{"compound": "PdSr", "space_group": "Cmcm", "method": "r2SCAN", "strontium electric field gradient (Vzz) [×10²¹ V/m²]": -2.24, "ηQ(Sr)": 0.26, "abs(CQ) for Sr [MHz]": 16.6, "maximum strontium nuclear quadrupole resonance (NQR) frequency [MHz]": 2.74}
{"compound": "InAgY₄O", "space_group": "Cmcm", "method": "r2SCAN", "electron occupation of the 5p subshell per indium atom": 2.7, "centre of gravity of the occupied In 5p states with respect to the Fermi energy [eV]": -1.52, "electron occupation of the 2p subshell per oxygen atom": 4.9, "centre of gravity of the occupied O 2p states with respect to the Fermi energy [eV]": -5.91}
{"compound": "PdCrHf₂", "space_group": "P4/mmm", "method": "r²SCAN + SOC", "mL(Cr) with spins along the c direction [Bohr magnetons]": -0.057, "mL(Pd) with spins along the c direction [Bohr magnetons]": 0.004, "orbital moment of Cr for a-axis magnetisation [Bohr magnetons]": -0.053, "orbital moment of Pd for a-axis magnetisation [Bohr magnetons]": -0.001}
{"compound": "Ba2VO(PO4)2", "space_group": "C2/c", "system": "P 2p core level, reference: CoP, in space group 62", "method": "r2SCAN", "binding energy EB (E_VBM = 0) [eV]": 132.37, "core-level shift [eV]": 2.87, "initial-state component of the XPS chemical shift [eV]": 0.23, "relaxation contribution to the binding energy shift [eV]": 2.64}
{"compound": "B2 KH", "system": "(001) in-plane biaxial strain of -2.4%", "method": "PET-OMat-S+D3(BJ) (machine-learned potential)", "minimum optical phonon frequency ω_min at the Γ point (imaginary modes negative) [1/cm]": 496.4}
{"compound": "film of K₂S(111) (Fm-3m) on BN(0001) (P6₃/mmc)", "method": "r²SCAN+rVV10 with HSE06 band edges", "VBO (K₂S − BN) [eV]": 2.69, "CBO (K₂S − BN) [eV]": 0.529}
{"compound": "GdSrBaSbO₆", "space_group": "P-1", "method": "r2SCAN", "NV (300 K) [cm⁻³]": 1.2e+20, "energy separation to the next valence band of the same spin [eV]": 0.01, "ΔE to VB top of opposite spin [eV]": 0.03}
{"compound": "brookite TiO₂", "space_group": "Pbca", "method": "HSE12", "theoretical E_gap [eV]": 4.38, "measured": "band gap 3.0 eV (brookite)"}